* cubic Mg3Ir2Si (space group Fd-3m): r²SCAN plasma frequency ωp 2.89 eV, root-mean-square Fermi velocity 4.35 ×10⁵ m/s, resistivity–mean free path product (ρλ) 26.4 ×10⁻¹⁶ Ω m²
* orthorhombic YZr3N4 (space group Cmmm): r²SCAN plasma frequency ωp 6.69 eV, root-mean-square Fermi velocity 8.69 ×10⁵ m/s, resistivity–mean free path product (ρλ) 9.98 ×10⁻¹⁶ Ω m², lowest free-carrier plasma energy 6.60 eV, maximum plasma frequency 6.82 eV, resistivity–mean free path product along the best axis 9.63 ×10⁻¹⁶ Ω m²